Computed values

At the r²SCAN level, a (001) slab of layered perovskite distrontium ruthenate in #139 (O-terminated, with Sr beneath) shows a surface energy σ of 0.78 J/m^2.

At the r²SCAN+rVV10 level, the cadmium indium selenide Cd$_2$In$_2$Se$_5$ in #160 shows an exfoliation energy normalised by in-plane area of 33.2 meV/Å^2 and an exfoliation energy without dispersion correction of 18.1 meV/Å^2.

At the HSE level, YCr(PO4)2 in P-3m1 shows a largest absolute integrated magnetization in any Cr atomic sphere of 2.44 Bohr magnetons.

According to r²SCAN+rVV10, TlBi in P4/mmm has a formation energy with respect to competing phases of 31 meV/atom.

At the HSE06+SOC level, the sodium copper selenide NaCuSe in #129 shows a Seebeck coefficient S$_a$ of the undoped material at 600 K of -562 μV K⁻¹, a Seebeck coefficient S$_a$ of the undoped material at 900 K of -354 μV K⁻¹, a Seebeck coefficient along c at zero doping and T = 600 K of -936 μV K⁻¹ and a Seebeck coefficient along c at zero doping and T = 900 K of -658 μV K⁻¹.

According to r²SCAN, the W-Mo compound WMo in #227 has a bulk modulus B of 298 GPa.

At the r²SCAN+U shifted to the HSE06 gap level, AgNiP$_4$O$_{12}$ in #15 shows a refractive index in the long-wavelength limit of 1.72, a high-frequency relative permittivity of 2.95, an index of refraction at 589 nm of 1.80, an optical birefringence (λ → ∞) of 0.123, a 589 nm birefringence of 0.198 and an E$_{onset}$ (direct absorption, α = 1/μm) of 2.41 eV.

At the r²SCAN+rVV10 level, Au(001) on O-ended PdCoO2(0001) (delafossite structure) shows a separation work of 1.97 J/m^2, a work of adhesion (limited to the metal's work of cohesion) of 1.97 J/m^2, an equilibrium wetting angle θ$_{eq}$ of 66 degrees and an equilibrium interfacial distance d$_0$ of 2.14 Å.

According to r²SCAN, Mg$_2$ZnSe$_2$S in #36 (absolute temperature 600 K) has a 3rd-order/2nd-order force ratio in percent for thermal displacements with classical statistics of 30, a 100 × τ$_{4ph}$⁻¹/τ$_{total}$⁻¹ for heat-carrying modes of 21 and a coherences' conductivity κ$_C$ as a percentage of total lattice thermal conductivity of 4.

At the r²SCAN+SOC level, conduction-band electrons in hexagonal praseodymium hydroxide shows a Seebeck coefficient α for a doping density of 1e+18/cm³ at 600 K of -516 μV K⁻¹, a Seebeck coefficient α for a doping density of 1e+19/cm³ at 600 K of -320 μV K⁻¹, a Seebeck coefficient α for a doping density of 1e+20/cm³ at 600 K of -142 μV K⁻¹ and a Seebeck coefficient α for a doping density of 1e+21/cm³ at 600 K of -37 μV K⁻¹.

According to r²SCAN+U, PbMn(SeO4)2 in R32 has a distance to the convex hull of 95 meV/atom, a mass per unit volume of 5.59 g/cm^3 and a ΔH$_f$ (incl. SOC) of -1.126 eV atom⁻¹.

At the rVV10 level, Hf2TiSe6 in R-3 (-3% biaxial strain in the (0001) plane) shows a lowest zone-center optical phonon frequency (negative if imaginary) of 56.69 cm⁻¹.